Simulation summary

compound & space group & theory & result \\
\hline
Ba10InAl10Sb & Pmm2 & MACE-MPA-0 (machine-learned potential) & unit cell volume (Z = 1) 716.2 Å³; volume per atom 32.56 Å³ \\
RuCoAl2 & Fm-3m & GGA-PBEsol & unit cell volume 196.4 Å³; number of formula units Z 4 \\
Cu2NiO4 & C2/c & r²SCAN & unit cell volume 268.8 Å³; number of formula units Z 4 \\
Li2Sr2Nb4O13 & I4/mmm & r²SCAN & unit-cell volume (Z = 2) 530.0 Å³; volume per atom 12.62 Å³ \\
Nd2MgGe2 & P4/mbm & r²SCAN & unit cell volume (10 atoms) 244.8 Å³ \\
ZrNb2AlB8 & P6/mmm & r²SCAN & volume of the unit cell (12 atoms) 112.0 Å³ \\
ZrSnO4 & Cmmm & r²SCAN & volume of the unit cell 150.2 Å³; number of formula units Z 2; volume per atom 12.52 Å³ \\
Ba8Rh3Au2 & C2/m & r²SCAN & volume of the unit cell 1056 Å³; number of formula units Z 2 \\
GdPd2Si3 & P6/mmm & PET-OMat-S (machine-learned potential) & unit cell volume 100.5 Å³; number of atoms in the cell 6 \\
rock-salt cadmium oxide & - & GGA-PBE & unit-cell volume 109.4 Å³; number of atoms in the cell 8 \\
CaCuF4 & I4/mcm & r²SCAN+U+rVV10 & cell volume V 294.5 Å³; number of atoms in the cell 24; volume per atom 12.27 Å³ \\
Ruddlesden-Popper Sr2TiO4 & I4/mmm & AM05 & conventional cell volume (Z = 2) 188.4 Å³ \\
La4RhGe3 & Pmm2 & r²SCAN & unit cell volume 209.4 Å³; number of formula units Z 1; volume per atom 26.18 Å³ \\
RbAuS3 & C2/c & r²SCAN+rVV10 & unit cell volume 536.0 Å³; number of atoms in the cell 20; volume per atom 26.80 Å³ \\
CsRbH4N2 & Pm & r²SCAN & conventional cell volume 133.1 Å³; number of atoms in the cell 8 \\
Lu3InO & Pm-3m & r²SCAN & conventional cell volume (Z = 1) 99.70 Å³ \\